First-principles data

Q: What does derived from diffusion Monte Carlo on cohesion (with LDA's fixed nodes) and from the RPA on formation and cohesion (on r2SCAN's orbitals) give for tetragonal γ-lithium aluminium oxide?
A: The RPA underestimation of the cohesive energy is 0.26 eV per atom.

Task: estimate the derived from diffusion Monte Carlo on cohesion (with LDA's fixed nodes) and from the RPA on formation and cohesion (on r2SCAN's orbitals) result for Na2Mg(SO4)2·4H2O [P21/c].
Answer: RPA underestimation of the cohesive energy 0.18 eV per atom